{"compound": "MoIr₂Al₈", "space_group": "Immm", "method": "r2SCAN meta-GGA", "zz component of the Mo electric-field-gradient tensor in its principal axis system [×10²¹ V/m²]": -3.71, "abs(CQ) for Mo [MHz]": 1.97, "Mo NQR frequency ν_NQR (highest line) [MHz]": 0.577}
{"compound": "ZrPd₂Au", "space_group": "Pmmn", "method": "r2SCAN meta-GGA", "zz component of the Zr electric-field-gradient tensor in its principal axis system [×10²¹ V/m²]": 4.31, "EFG asymmetry parameter η at the Zr site": 0.07, "abs(CQ) for Zr [MHz]": 18.3, "Zr NQR frequency ν_NQR (highest line) [MHz]": 5.50, "zz component of the Pd electric-field-gradient tensor in its principal axis system [×10²¹ V/m²]": -1.13}
{"compound": "Ba₂PdTiO₆", "space_group": "Fm-3m", "method": "r2SCAN meta-GGA", "zz component of the Ba electric-field-gradient tensor in its principal axis system [×10²¹ V/m²]": 0.00, "zz component of the Pd electric-field-gradient tensor in its principal axis system [×10²¹ V/m²]": 0.00, "zz component of the Ti electric-field-gradient tensor in its principal axis system [×10²¹ V/m²]": 0.00, "zz component of the O electric-field-gradient tensor in its principal axis system [×10²¹ V/m²]": 13.6, "EFG asymmetry parameter η at the O site": 0.00, "abs(CQ) for O [MHz]": 8.40}
{"compound": "Mg4MnTe5", "space_group": "I-4", "method": "r2SCAN+rVV10", "zz component of the Mg electric-field-gradient tensor in its principal axis system [×10²¹ V/m²]": 0.043, "EFG asymmetry parameter η at the Mg site": 0.83, "abs(CQ) for Mg [MHz]": 0.205, "Mg NQR frequency ν_NQR (highest line) [MHz]": 0.056, "zz component of the Mn electric-field-gradient tensor in its principal axis system [×10²¹ V/m²]": 0.042, "EFG asymmetry parameter η at the Mn site": 0.00}
{"compound": "La₄CuZn₃", "space_group": "P4/mmm", "method": "r2SCAN meta-GGA", "zz component of the Cu electric-field-gradient tensor in its principal axis system [×10²¹ V/m²]": -0.40, "EFG asymmetry parameter η at the Cu site": 0.00, "abs(CQ) for Cu [MHz]": 2.14, "Cu NQR frequency ν_NQR (highest line) [MHz]": 1.07}
{"compound": "V₄Mn₅Ga", "space_group": "P4/mmm", "method": "r2SCAN meta-GGA", "zz component of the Ga electric-field-gradient tensor in its principal axis system [×10²¹ V/m²]": -4.46, "EFG asymmetry parameter η at the Ga site": 0.00, "abs(CQ) for Ga [MHz]": 18.5, "Ga NQR frequency ν_NQR (highest line) [MHz]": 9.23}
{"compound": "Sr3CuAg2", "space_group": "Pnma", "method": "r2SCAN meta-GGA", "zz component of the Cu electric-field-gradient tensor in its principal axis system [×10²¹ V/m²]": 3.78, "EFG asymmetry parameter η at the Cu site": 0.05, "abs(CQ) for Cu [MHz]": 20.1, "Cu NQR frequency ν_NQR (highest line) [MHz]": 10.1}
{"compound": "TlMgNpCl₆", "space_group": "P-31c", "method": "r2SCAN+U", "zz component of the Cl electric-field-gradient tensor in its principal axis system [×10²¹ V/m²]": -4.36, "EFG asymmetry parameter η at the Cl site": 0.38, "abs(CQ) for Cl [MHz]": 8.61, "Cl NQR frequency ν_NQR (highest line) [MHz]": 4.41}
{"compound": "BaSr3Al8", "space_group": "P3m1", "method": "r2SCAN meta-GGA", "zz component of the Ba electric-field-gradient tensor in its principal axis system [×10²¹ V/m²]": 2.12, "EFG asymmetry parameter η at the Ba site": 0.00, "abs(CQ) for Ba [MHz]": 12.1, "Ba NQR frequency ν_NQR (highest line) [MHz]": 6.05}
{"compound": "Fe₂MnGa", "space_group": "P4/mmm", "method": "r2SCAN meta-GGA", "zz component of the Ga electric-field-gradient tensor in its principal axis system [×10²¹ V/m²]": 0.15, "EFG asymmetry parameter η at the Ga site": 0.00, "abs(CQ) for Ga [MHz]": 0.618, "Ga NQR frequency ν_NQR (highest line) [MHz]": 0.309}
{"compound": "Ti3Ir2Ga3", "space_group": "P-62m", "method": "r2SCAN meta-GGA", "zz component of the Ti electric-field-gradient tensor in its principal axis system [×10²¹ V/m²]": 5.23, "EFG asymmetry parameter η at the Ti site": 0.53, "abs(CQ) for Ti [MHz]": 31.2, "Ti NQR frequency ν_NQR (highest line) [MHz]": 6.50, "zz component of the Ga electric-field-gradient tensor in its principal axis system [×10²¹ V/m²]": -6.50, "EFG asymmetry parameter η at the Ga site": 0.16}
{"compound": "Tl5LaCl8", "space_group": "I-4", "method": "r2SCAN+rVV10", "zz component of the La electric-field-gradient tensor in its principal axis system [×10²¹ V/m²]": -1.43, "EFG asymmetry parameter η at the La site": 0.00, "abs(CQ) for La [MHz]": 7.12, "La NQR frequency ν_NQR (highest line) [MHz]": 1.53}
{"compound": "CuAg₃Zn₄", "space_group": "P4/mmm", "method": "r2SCAN meta-GGA", "zz component of the Cu electric-field-gradient tensor in its principal axis system [×10²¹ V/m²]": 0.95, "EFG asymmetry parameter η at the Cu site": 0.00, "abs(CQ) for Cu [MHz]": 5.06, "Cu NQR frequency ν_NQR (highest line) [MHz]": 2.53}
{"compound": "LaNi₄P₂", "space_group": "P4₂/mnm", "method": "r2SCAN meta-GGA", "zz component of the La electric-field-gradient tensor in its principal axis system [×10²¹ V/m²]": 8.68, "EFG asymmetry parameter η at the La site": 0.74, "abs(CQ) for La [MHz]": 43.2, "La NQR frequency ν_NQR (highest line) [MHz]": 8.72, "zz component of the Ni electric-field-gradient tensor in its principal axis system [×10²¹ V/m²]": -2.74, "EFG asymmetry parameter η at the Ni site": 0.39}
{"compound": "CaFe₆Ge₆", "space_group": "P6/mmm", "method": "r2SCAN meta-GGA", "zz component of the Ca electric-field-gradient tensor in its principal axis system [×10²¹ V/m²]": -0.28, "EFG asymmetry parameter η at the Ca site": 0.00, "abs(CQ) for Ca [MHz]": 0.273, "Ca NQR frequency ν_NQR (highest line) [MHz]": 0.059, "zz component of the Fe electric-field-gradient tensor in its principal axis system [×10²¹ V/m²]": -3.23, "EFG asymmetry parameter η at the Fe site": 0.78}
{"compound": "Ti₅GaAl₂", "space_group": "I4/mmm", "method": "r2SCAN meta-GGA", "zz component of the Ga electric-field-gradient tensor in its principal axis system [×10²¹ V/m²]": -0.52, "EFG asymmetry parameter η at the Ga site": 0.00, "abs(CQ) for Ga [MHz]": 2.17, "Ga NQR frequency ν_NQR (highest line) [MHz]": 1.09, "zz component of the Al electric-field-gradient tensor in its principal axis system [×10²¹ V/m²]": -2.42, "EFG asymmetry parameter η at the Al site": 0.00}
{"compound": "CaPuO₂I", "space_group": "P2₁/m", "method": "r2SCAN+U", "zz component of the Ca electric-field-gradient tensor in its principal axis system [×10²¹ V/m²]": 4.98, "EFG asymmetry parameter η at the Ca site": 0.33, "abs(CQ) for Ca [MHz]": 4.92, "Ca NQR frequency ν_NQR (highest line) [MHz]": 1.04, "zz component of the I electric-field-gradient tensor in its principal axis system [×10²¹ V/m²]": -6.56, "EFG asymmetry parameter η at the I site": 0.18}
{"compound": "Ni2PtZn", "space_group": "P4/mmm", "method": "r2SCAN meta-GGA", "zz component of the Ni electric-field-gradient tensor in its principal axis system [×10²¹ V/m²]": -1.32, "EFG asymmetry parameter η at the Ni site": 0.64, "abs(CQ) for Ni [MHz]": 5.18, "Ni NQR frequency ν_NQR (highest line) [MHz]": 2.76, "zz component of the Zn electric-field-gradient tensor in its principal axis system [×10²¹ V/m²]": 2.50, "EFG asymmetry parameter η at the Zn site": 0.00}
{"compound": "Sr₂CoMoO₆", "space_group": "P-1", "method": "r2SCAN+U", "zz component of the Sr electric-field-gradient tensor in its principal axis system [×10²¹ V/m²]": -3.09, "EFG asymmetry parameter η at the Sr site": 0.37, "abs(CQ) for Sr [MHz]": 22.8, "Sr NQR frequency ν_NQR (highest line) [MHz]": 3.76, "zz component of the Co electric-field-gradient tensor in its principal axis system [×10²¹ V/m²]": 10.2, "EFG asymmetry parameter η at the Co site": 0.21}
{"compound": "Y8P3NSe4", "space_group": "R-3m", "method": "r2SCAN meta-GGA", "zz component of the P electric-field-gradient tensor in its principal axis system [×10²¹ V/m²]": -0.64, "EFG asymmetry parameter η at the P site": 0.50, "zz component of the N electric-field-gradient tensor in its principal axis system [×10²¹ V/m²]": 0.38, "EFG asymmetry parameter η at the N site": 0.00, "abs(CQ) for N [MHz]": 0.186, "N NQR frequency ν_NQR (highest line) [MHz]": 0.140}
{"compound": "Ca2RhZn", "space_group": "P21/m", "method": "r2SCAN meta-GGA", "zz component of the Rh electric-field-gradient tensor in its principal axis system [×10²¹ V/m²]": 3.20, "EFG asymmetry parameter η at the Rh site": 0.71, "zz component of the Zn electric-field-gradient tensor in its principal axis system [×10²¹ V/m²]": 6.17, "EFG asymmetry parameter η at the Zn site": 0.87, "abs(CQ) for Zn [MHz]": 18.2, "Zn NQR frequency ν_NQR (highest line) [MHz]": 4.92}
{"compound": "Ni3MnSe8", "space_group": "R-3m", "method": "r2SCAN+rVV10", "zz component of the Ni electric-field-gradient tensor in its principal axis system [×10²¹ V/m²]": 1.05, "EFG asymmetry parameter η at the Ni site": 0.80, "abs(CQ) for Ni [MHz]": 4.10, "Ni NQR frequency ν_NQR (highest line) [MHz]": 2.25, "zz component of the Mn electric-field-gradient tensor in its principal axis system [×10²¹ V/m²]": 1.19, "EFG asymmetry parameter η at the Mn site": 0.09}
{"compound": "MnNb3O6", "space_group": "C2/m", "method": "r2SCAN+U", "zz component of the Mn electric-field-gradient tensor in its principal axis system [×10²¹ V/m²]": 6.16, "EFG asymmetry parameter η at the Mn site": 0.06, "abs(CQ) for Mn [MHz]": 49.2, "Mn NQR frequency ν_NQR (highest line) [MHz]": 14.7}
{"compound": "Sc₃RhInGa₂Ge₂", "space_group": "Amm2", "method": "r2SCAN meta-GGA", "zz component of the Rh electric-field-gradient tensor in its principal axis system [×10²¹ V/m²]": -3.19, "EFG asymmetry parameter η at the Rh site": 0.78, "zz component of the In electric-field-gradient tensor in its principal axis system [×10²¹ V/m²]": -13.2, "EFG asymmetry parameter η at the In site": 0.40, "abs(CQ) for In [MHz]": 247, "In NQR frequency ν_NQR (highest line) [MHz]": 40.6}
{"compound": "Ba₃SbAs", "space_group": "P2₁/c", "method": "r2SCAN+rVV10", "zz component of the Sb electric-field-gradient tensor in its principal axis system [×10²¹ V/m²]": -3.44, "EFG asymmetry parameter η at the Sb site": 0.64, "abs(CQ) for Sb [MHz]": 45.1, "Sb NQR frequency ν_NQR (highest line) [MHz]": 12.7, "zz component of the As electric-field-gradient tensor in its principal axis system [×10²¹ V/m²]": 4.91, "EFG asymmetry parameter η at the As site": 0.69}
{"compound": "CaRhPdGa2", "space_group": "I-4m2", "method": "r2SCAN meta-GGA", "zz component of the Ca electric-field-gradient tensor in its principal axis system [×10²¹ V/m²]": -2.29, "EFG asymmetry parameter η at the Ca site": 0.00, "abs(CQ) for Ca [MHz]": 2.25, "Ca NQR frequency ν_NQR (highest line) [MHz]": 0.483, "zz component of the Rh electric-field-gradient tensor in its principal axis system [×10²¹ V/m²]": 0.78, "EFG asymmetry parameter η at the Rh site": 0.00}
{"compound": "K3NiO2", "space_group": "P42/mnm", "method": "r2SCAN meta-GGA", "zz component of the Ni electric-field-gradient tensor in its principal axis system [×10²¹ V/m²]": -16.4, "EFG asymmetry parameter η at the Ni site": 0.99, "abs(CQ) for Ni [MHz]": 64.1, "Ni NQR frequency ν_NQR (highest line) [MHz]": 36.9, "zz component of the O electric-field-gradient tensor in its principal axis system [×10²¹ V/m²]": -4.05, "EFG asymmetry parameter η at the O site": 0.31}
{"compound": "C₃H₇NNiO₇", "space_group": "P2₁2₁2₁", "method": "r2SCAN+U+rVV10", "zz component of the N electric-field-gradient tensor in its principal axis system [×10²¹ V/m²]": 8.67, "EFG asymmetry parameter η at the N site": 0.16, "abs(CQ) for N [MHz]": 4.28, "N NQR frequency ν_NQR (highest line) [MHz]": 3.38, "zz component of the Ni electric-field-gradient tensor in its principal axis system [×10²¹ V/m²]": -1.22, "EFG asymmetry parameter η at the Ni site": 0.75}
{"compound": "Ba₂PdAuIn₄", "space_group": "Amm2", "method": "r2SCAN meta-GGA", "zz component of the Pd electric-field-gradient tensor in its principal axis system [×10²¹ V/m²]": 4.89, "EFG asymmetry parameter η at the Pd site": 0.23, "abs(CQ) for Pd [MHz]": 78.0, "Pd NQR frequency ν_NQR (highest line) [MHz]": 23.1}
{"compound": "Zr₂TiNi₂Pd₂As₄", "space_group": "Pm", "method": "r2SCAN meta-GGA", "zz component of the Ti electric-field-gradient tensor in its principal axis system [×10²¹ V/m²]": 3.27, "EFG asymmetry parameter η at the Ti site": 0.72, "abs(CQ) for Ti [MHz]": 19.5, "Ti NQR frequency ν_NQR (highest line) [MHz]": 3.96}
{"compound": "CsAt₂F", "space_group": "P4/mmm", "method": "r2SCAN+rVV10", "zz component of the Cs electric-field-gradient tensor in its principal axis system [×10²¹ V/m²]": 4.73, "EFG asymmetry parameter η at the Cs site": 0.00, "abs(CQ) for Cs [MHz]": 0.392, "Cs NQR frequency ν_NQR (highest line) [MHz]": 0.084, "zz component of the At electric-field-gradient tensor in its principal axis system [×10²¹ V/m²]": 277, "EFG asymmetry parameter η at the At site": 0.00}
{"compound": "Y₂MnO₂Se₂", "space_group": "C2/m", "method": "r2SCAN meta-GGA", "zz component of the O electric-field-gradient tensor in its principal axis system [×10²¹ V/m²]": 2.05, "EFG asymmetry parameter η at the O site": 0.10, "abs(CQ) for O [MHz]": 1.27, "O NQR frequency ν_NQR (highest line) [MHz]": 0.379, "zz component of the Se electric-field-gradient tensor in its principal axis system [×10²¹ V/m²]": -2.49, "EFG asymmetry parameter η at the Se site": 0.14}